Computed values

CsRbCa2F6 in #225 | r2SCAN+rVV10 | unit cell volume 709.6 Å³ | number of formula units Z 4 | volume per atom 17.74 Å³
CsCl-type SrCd | GGA-PBE | unit cell volume (Z = 1) 67.47 Å³
ZnRuO4 in #14 | r²SCAN | unit cell volume 127.2 Å³ | number of formula units Z 2
Au2SiP2 in #63 | PET-OMat-S (machine-learned potential) | unit cell volume (20 atoms) 400.3 Å³
cation-ordered wurtzite Zn3WN4 | r2SCAN+D4 | unit cell volume 193.4 Å³ | number of atoms in the cell 16 | volume per atom 12.09 Å³
Cs2GeCl5Br in #107 | HISS | unit cell volume (Z = 2) 575.5 Å³
Ba4Ni in #221 | r²SCAN | unit cell volume (Z = 1) 253.9 Å³
AlBiO2 in C2/m | GGA-PBEsol | unit cell volume (8 atoms) 108.9 Å³ | volume per atom 13.61 Å³
ThGa in Cmcm | r2SCAN+SOC | unit cell volume (Z = 4) 205.3 Å³
Hf3Pt2Si3 in #63 | SevenNet-0 (machine-learned potential) | unit cell volume (32 atoms) 541.8 Å³ | volume per atom 16.93 Å³
TaCu3Al in #63 | HSE | unit cell volume (20 atoms) 271.2 Å³
Pt7Al in #225 | r2SCAN+SOC | unit cell volume 481.3 Å³ | number of atoms in the cell 32